Computed values

r²SCAN gives orthorhombic OsS₂ (Pnnm, #58) (temperature: 300, grain: 50) a 4ph scattering rate Γ_4ph normalised by the total rate for heat-carrying modes at room temperature (BTE with r2SCAN force constants) of 2 %, a phonon mean free path at 50% cumulative lattice thermal conductivity at room temperature (BTE, r2SCAN) of 119.7 nm and a bulk-normalised phonon thermal conductivity κph/κph,bulk at grain size d = 50 nm and T = 300 K (r2SCAN) of 35 %.
the learned potential PET-MAD, at its own relaxed structure and not DFT's gives K2Li3YO4 (P-1) a MLIP-relaxed volume of 13.47 Å^3/atom, a formation energy from a machine learning potential at its own optimized geometries of -2.242 eV per atom and a ΔE_MLIP vs. competing phases (all phases MLIP-relaxed) of 45 meV atom⁻¹.
r2SCAN+U predicts that Li3MnF7 (R3m) has a formation energy from the elements of -2.87 eV per atom.
GGA-PBE gives trigonal KBaYCl₆ (P3̄1c, #163) a crystal density of 2.54 g cm⁻³, an energy above the convex hull of competing phases of 26 meV atom⁻¹ and an atomization energy per atom of 4.09 eV per atom.
r²SCAN predicts that rhombohedral Cs₄MgBr₆ (R3̄c, #167) has a magnetic moment per atom of 0.00 μB/atom.
r2SCAN+rVV10 gives stannite Ag₂ZnSnS₄ an average electron effective mass of 0.16 m₀.
r2SCAN+rVV10 gives orthorhombic MoNBr₂ (Ama2, #40) a mean atomic volume of 23.4 Å^3/atom.
AMSET (r2SCAN's bands fitted to HSE06's, with spin-orbit coupling) gives orthorhombic CuSiPS (Pca2₁, #29) (temperature: 300, bands: hse06, carriers: holes, doping: 19) an AMSET hole mobility along the second-best axis at room temperature of 154 cm²/Vs, a relative contribution of polar optical phonons to hole scattering in the pure crystal at room temperature of 88 %, an inverse hole lifetime due to polar phonons in the impurity-free crystal at room temperature of 9.0 per ps and a thermoelectric power from AMSET for 10¹⁹ holes/cm³ at room temperature of 311 μV K⁻¹.
r²SCAN gives Y3IrPd2Tl3 (P-6) a magnetic moment per atom of 0.00 μB/atom.
r2SCAN+rVV10 gives Bi2CdTe4 (R-3m) a lowest optical phonon frequency of 28 cm⁻¹ and a wavenumber of the highest vibrational mode at the Brillouin zone center with TO–LO splitting of 146 cm⁻¹.
GGA-PBE gives rhombohedral HfVWC₂ (R3m, #160) a formation energy from the elements of -0.45 eV per atom.
r2SCAN+rVV10 gives orthorhombic Rb₂MoSe₄ (Pnma, #62) (remark: without LO-TO splitting) an ω_max(Γ) of 367 cm⁻¹.
PBEsol+DMFT at 600 K with a fixed double counting gives orthorhombic La₂FeAs₄ (Fmm2, #42) (double counting: fixed, kelvin: 600) a DMFT magnetic-ion character of the band-edge states (lesser of the two edge values, 0 if there is no gap or a broad band defines it) of 0.0 %.
r²SCAN gives Cs2Li2(O2)(OH)2 (Immm) a crystal density of 3.27 g cm⁻³, an energy above the convex hull of competing phases of 58 meV atom⁻¹ and an atomization energy per atom of 3.48 eV per atom.
r²SCAN gives Li2Ti3O6 (C2) a mean atomic volume of 9.4 Å^3/atom.
GGA-PBE predicts that rhombohedral ZnGeN₂ (R3̄m, #166) (-2.4% biaxial strain in the (0001) plane) has a strain energy Es of 17.80 meV atom⁻¹ and a mean in-plane stress σ∥ (positive = tensile) of -12.65 GPa.
GGA-PBE gives orthorhombic TiIrGa (Pnma, #62) a crystal density of 10.76 g cm⁻³, an energy above the convex hull of competing phases of -8 meV atom⁻¹, an atomization energy per atom of 5.73 eV per atom and a N(EF) of 0.55 per eV per atom.
r²SCAN gives tetragonal La₃Cr₂N₆ (I4/mmm, #139) a formation energy from the elements of -1.19 eV per atom.
PBE+D3(BJ) predicts that blue gold (AuIn₂) (-1% uniaxial strain along [001]) has a density of electronic states g(E) within roughly 0.2 eV on either side of the Fermi level of 0.347 states/eV per atom, an average vF of 11.42 10⁵ m/s, a strain energy Es of 0.219 meV atom⁻¹ and a uniaxial stress (+ tensile, − compressive) of -0.419 GPa.
r2SCAN+rVV10 gives monoclinic TlF₂ (P2₁/c, #14) a magnetic moment per atom of 0.00 μB/atom.
HSEsol gives BaYAgSe3 (Cmcm) a magnetic moment per atom of 0.00 μB/atom.
EAM (force field) predicts that gamma-TiAl (P4/mmm, #123) (+3% biaxial strain in the (001) plane) has a strain energy Es of 14.68 meV atom⁻¹ and a mean in-plane stress σ∥ (positive = tensile) of 4.296 GPa.
SevenNet-l3i5 (machine-learned potential) gives Ti2AlC MAX phase (P63/mmc) (+0.75% biaxial strain in the (0001) plane) a mean atomic volume of 14.1 Å^3/atom.
r2SCAN+rVV10 gives cubic double perovskite Cs₂AgSbI₆ a magnetic moment per atom of 0.00 μB/atom.